DFT results

compound; symmetry; system; method; remark; result
Ca2Pb4Se3Te3; Pmmm, #47; 1/1 superlattice; r2SCAN meta-GGA; -; average electron effective mass 0.22 mₑ
O8SnTi3; Cmmm, #65; -; r2SCAN meta-GGA; -; total magnetic moment per atom 0.00 μB per atom
Ga2MnNi3; P-3m1, #164; -1.5% equibiaxial strain in (0001); r2SCAN+rVV10; -; total magnetic moment per atom 0.75 μB per atom
ZrTiMoO6; Pc; -; r2SCAN+U; -; "energy above the convex hull 61 meV atom⁻¹; density ρ 5.25 g/cm3"
ordered PtS0.2Se1.8; P3m1, #156; neutral vacancy on the Se sublattice (site 2 of 9), 60-atom supercell, elemental reference states; GAM; doubtful: it includes the strain energy of another functional's geometry; defect formation energy 0.57 eV
Fe5Ni3; Cmmm, #65; -; r2SCAN meta-GGA; -; calculated energy band gap 0.00 eV
AsEu3Se2; Immm, #71; -; r2SCAN+rVV10; -; "magnetisation μ0M 1.40 T; spin polarization at EF 100 %"
EuInS4Yb; Pnma, #62; -; r2SCAN+rVV10; -; "magnitude of the Eu spin magnetic moment with spin-orbit coupling 6.52 μ_B; magnitude of the Yb spin magnetic moment with spin-orbit coupling 0.46 μ_B; total spin moment (SOC included) 6.09 μB per formula unit"